When Cu6AlGe (P4/mmm) is calculated with DFT-LDA (remark: doubtful: it includes the strain energy of another functional's geometry), the enthalpy of mixing ΔH_mix from the Pm-3m end members Cu3Ge and Cu3Al is 5.497 meV/atom.
When La3AlTiS7 (P63) is calculated with DFT (r2SCAN), the bulk modulus K is 59 GPa.
When cubic GaP(100) deposited on tetragonal Ag2ZnSnS4(001) is calculated with r2SCAN+rVV10, the work of separation W_sep is 1.39 J/m^2, the shortest distance across the interface is 2.39 angstrom and the interfacial dipole shift is 0.84 eV.
We ran DFT (r2SCAN) on a titanium digermanide(10-10) slab (P6_222) (terminated by a half layer of Ge over Ti) and found that its workfunction is 4.33 eV.